Calculated properties

β-oxovanadium(IV) sulfate (100) (Pnma, No. 62), terminated by O (out of O3S) over O, V, O2S (out of O3S), O, O and O3S | r²SCAN+U | surface energy per unit area 0.59 J/m²
amorphous Ti0.7Hf0.3O1.71N0.19 on 4H-SiC | r²SCAN with hybrid band edges (remark: a learned potential made the glass; this method failed a lab check: barrier for electrons) | conduction band offset (CBO, Ti0.7Hf0.3O1.71N0.19 relative to 4H-SiC) -0.443 eV